Calculated properties

Crystal & Symmetry & Theory & Permittivity at 633 nm (ε1) & Permittivity at 633 nm (ε2) \\
\hline
orthorhombic YbCo$_2$Al$_8$ & Pbam, orthorhombic & r2SCAN & 4.7 & 26 \\